MACE-MPA-0 (machine-learned potential) predicts that tetragonal AlInCo4Ti2 in P4/mmm, no. 123 has a cell volume of 105.3 Å³ and a number of formula units Z of 1. r2SCAN gives V in Im-3m a cell volume (2 atoms) of 26.52 Å³.